N12 predicts that Y$_{2}$ScIrGa$_{3}$Ge$_{2}$ (Amm2, orthorhombic) has a unit cell volume of 326.0 Å³ and a number of formula units Z of 2. MACE-MPA-0 (machine-learned potential) predicts that Ca5MgS6 (C2/m) has a conventional cell volume (Z = 2) of 539.5 Å³ and a volume per atom of 22.48 Å³. MACE-MPA-0+D3(BJ) (machine-learned potential) predicts that As$_{2}$SeS$_{2}$O$_{2}$ (C2/c, monoclinic) has a unit cell volume (Z = 4) of 519.1 Å³ and a volume per atom of 18.54 Å³. LDA gives MgCdZnO$_{3}$ (Cm, monoclinic) a unit cell volume of 310.5 Å³ and a number of formula units Z of 4. HSE06 predicts that ZrIrGe (Pnma) has a cell volume of 199.5 Å³ and a number of formula units Z of 4. PBE gives Cu$_{2}$MnIn (Fm$\bar{3}$m, cubic) a volume of the conventional unit cell of 238.9 Å³ and a number of atoms in the cell of 16. PET-MAD-S 1.6 (machine-learned potential) predicts that AuSn (P2/m, monoclinic) has a unit cell volume of 43.16 Å³ and a number of atoms in the cell of 2. PBE gives ReRu$_{2}$Si (Fm$\bar{3}$m, cubic) a cell volume V (16 atoms) of 222.5 Å³ and a volume per atom of 13.90 Å³. r²SCAN predicts that SrNb2 (Pmma) has a volume of the conventional unit cell (Z = 26) of 2329 Å³ and a volume per atom of 29.86 Å³. r²SCAN predicts that CuC$_{4}$N$_{3}$ (R$\bar{3}$c, rhombohedral) has a volume of the conventional unit cell (hexagonal axes, Z = 6) of 542.9 Å³. PBEsol predicts that Ti$_{3}$Si$_{4}$ (C2/m, monoclinic) has a unit cell volume of 225.2 Å³, a number of atoms in the cell of 14 and a volume per atom of 16.09 Å³. r²SCAN+rVV10 gives ZnBrCl (Cmc21) a volume of the unit cell of 323.6 Å³ and a number of formula units Z of 4. r²SCAN+U gives beta-LiVO(AsO$_{4}$) a volume of the unit cell (32 atoms) of 363.2 Å³ and a volume per atom of 11.35 Å³. LDA predicts that BAs (P$\bar{6}$m2, hexagonal) has a unit cell volume of 70.48 Å³, a number of formula units Z of 2 and a volume per atom of 17.62 Å³. r²SCAN predicts that SrMgCdAs$_{2}$O$_{8}$ (R3, rhombohedral) has a unit cell volume (hexagonal axes, Z = 3) of 492.1 Å³. PBEsol predicts that Sr$_{2}$CuWO$_{6}$ (Fm$\bar{3}$m, cubic) has a conventional cell volume (Z = 4) of 491.9 Å³. rev-vdW-DF2 gives Bi$_{3}$Se$_{4}$ (R$\bar{3}$m, rhombohedral) a volume of the unit cell (hexagonal axes, Z = 3) of 611.3 Å³. GFN1-xTB (tight binding) predicts that InAlP$_{2}$ (P$\bar{4}$m2, tetragonal) has a cell volume of 95.01 Å³ and a number of formula units Z of 1. r²SCAN+rVV10 predicts that BaV$_{2}$Sb$_{2}$ (I4/mmm, tetragonal) has a volume of the unit cell (10 atoms) of 274.8 Å³. r²SCAN+rVV10 predicts that KAuO$_{2}$ (Pmmm, orthorhombic) has a unit cell volume of 61.52 Å³ and a number of formula units Z of 1. PBEsol predicts that VPd$_{7}$Ge$_{2}$ (I4/mmm, tetragonal) has a cell volume V (20 atoms) of 306.2 Å³. r²SCAN predicts that ThCu4Al8 (I4/mmm) has a cell volume V of 401.2 Å³ and a number of formula units Z of 2. BLYP gives CaYB$_{2}$O$_{6}$ (R$\bar{3}$, rhombohedral) a unit cell volume (hexagonal axes, 30 atoms) of 388.3 Å³. r²SCAN predicts that Sc6TiRh5 (Cmmm) has a volume of the conventional unit cell of 410.9 Å³ and a number of formula units Z of 2.